DFT results

When Rb₅AuO (space group No. 15) is calculated with r2SCAN, the energy above hull is 27 meV/atom, the cohesive energy is 1.97 eV/atom, the states at Fermi level is 0.38 per eV per atom, the unenhanced Sommerfeld coefficient is 6.37 mJ/(mol K²), the density is 3.16 g/cm³ and the formation energy with spin-orbit coupling is -0.525 eV/atom.

When luzonite (Cu₃AsS₄) is calculated with r2SCAN, the heat capacity at constant pressure at 300 K is 186.4 J/(mol K), the specific heat at 300 K is 0.474 J/(g K) and the electrons part of heat capacity is 0.8 J/(mol K). Experiment gives Cu3AsS4 (enargite, Pmn21) a heat capacity of 198.1 J/(mol K) (natural mineral).

When Sr₂Cu₂CoO₂S₂ (space group No. 139) is calculated with r2SCAN, the vibrational entropy (50 K) is 32.4 J/(mol K), the vibrational entropy (100 K) is 99.0 J/(mol K), the vibrational entropy (200 K) is 209.7 J/(mol K), the vibrational entropy (298 K) is 287.1 J/(mol K), the vibrational entropy (600 K) is 435.6 J/(mol K) and the vibrational entropy (1000 K) is 549.0 J/(mol K).

When PdInSb (space group No. 216) is calculated with r2SCAN, the energy above hull is 34 meV/atom, the cohesive energy is 3.42 eV/atom, the states at Fermi level is 0.32 per eV per atom, the unenhanced Sommerfeld coefficient is 2.25 mJ/(mol K²), the density is 8.40 g/cm³ and the formation energy with spin-orbit coupling is -0.398 eV/atom.